Calculated properties

## Mn4Pd4Ge (space group I4/mmm), on the lattice of Ag4Pd4Ge
HSE06 hybrid DFT results
magnetic moment per atom: 2.05 μB per atom

## Y4CoRh3 (space group P4/mmm)
r2SCAN meta-GGA results
magnetic moment per atom: 0.07 μB per atom

## Y4CoNi3 (space group Pmm2)
r2SCAN meta-GGA results
magnetic moment per atom: 0.00 μB per atom

## La6Pd13Zn4 (space group Im-3m)
r2SCAN meta-GGA results
magnetic moment per atom: 0.00 μB per atom

## NaNi2CoO6 (space group C2/m)
r2SCAN+U+rVV10 results
magnetic moment per atom: 0.00 μB per atom

## Hf3N (space group P6_322)
r2SCAN meta-GGA results
magnetic moment per atom: 0.00 μB per atom

## Ti2Co(001) surface (space group I4/mmm), 9.5 Å film
BEEF-vdW results
magnetic moment per atom: 0.17 μB per atom

## Heusler Co2FeSi, +1.8% shear strain between [001] and [110]
r2SCAN meta-GGA results
magnetic moment per atom: 1.50 μB per atom
experiment: unstrained Co2FeSi (Fm-3m): saturation moment per atom = 1.49 μB

## GeMo2O7 (space group P2_1)
r2SCAN+rVV10 results
remark: the magnetic order is undecided
magnetic moment per atom: 0.01 μB per atom

## Y2CSe (space group P6_3/mmc)
r2SCAN meta-GGA results
magnetic moment per atom: 0.00 μB per atom

## CaCo2Mn4O12 (space group P1)
r2SCAN+U+rVV10 results
magnetic moment per atom: 0.63 μB per atom

## BiNi2AlO6 (space group Pnma)
r2SCAN+U+rVV10 results
magnetic moment per atom: 0.00 μB per atom

## Ba2Ag3InSn4 (space group P-4m2)
r2SCAN meta-GGA results
magnetic moment per atom: 0.00 μB per atom

## MnPd4Sn (space group C2/m)
r2SCAN meta-GGA results
magnetic moment per atom: 0.00 μB per atom

## NbMnFeGe (space group F-43m)
r2SCAN meta-GGA results
magnetic moment per atom: 0.00 μB per atom

## Zr3Co3Tl (space group Cmcm)
r2SCAN meta-GGA results
magnetic moment per atom: 0.00 μB per atom

## YFeIr (space group Imma)
r2SCAN meta-GGA results
magnetic moment per atom: 0.90 μB per atom

## Ti2Cu2Al (space group P4_2/mnm)
r2SCAN meta-GGA results
magnetic moment per atom: 0.18 μB per atom

## Mg2TiAu3 (space group P4/mmm)
r2SCAN meta-GGA results
magnetic moment per atom: 0.00 μB per atom

## Sc2Fe3Ga4 (space group Fmmm)
r2SCAN meta-GGA results
magnetic moment per atom: 0.58 μB per atom

## Al4GeO8 (space group P-4m2)
r2SCAN meta-GGA results
magnetic moment per atom: 0.00 μB per atom

## Cu2FeGeSe4 (space group Pmn2_1)
DFT (PBEsol) results
remark: not the ground state
magnetic moment per atom: 0.47 μB per atom

## YNiIrGe2 (space group I-4m2)
r2SCAN meta-GGA results
magnetic moment per atom: 0.00 μB per atom

## ErOs2Si2 (space group I4/mmm), (100) surface, 4.1 Å film
SCAN+rVV10 results
magnetic moment per atom: 0.77 μB per atom

## FeNiCu2 (space group P4mm)
r2SCAN+rVV10 results
magnetic moment per atom: 0.86 μB per atom

## CsGdBeTe3 (space group Cmcm)
r2SCAN+rVV10 results
magnetic moment per atom: 0.00 μB per atom

## Ta3W12ReN24 (space group P-31m)
r2SCAN meta-GGA results
magnetic moment per atom: 0.00 μB per atom

## Gd3AlO (space group P-4m2), at 6 GPa
HSE06 hybrid DFT results
magnetic moment per atom: 0.00 μB per atom

## CeZrPd2Sb2 (space group C2/m), +1.5% uniaxial strain along [11-20]
HSE06 hybrid DFT results
magnetic moment per atom: 0.01 μB per atom

## LiNi2O4 (space group I41/amd)
r2SCAN+U results
remark: the magnetic order is undecided
magnetic moment per atom: 0.14 μB per atom

## alpha-tetraphosphorus trisulfide diiodide
r2SCAN+rVV10 results
magnetic moment per atom: 0.00 μB per atom

## GeNi6Ga (space group P4/mmm)
r2SCAN meta-GGA results
magnetic moment per atom: 0.17 μB per atom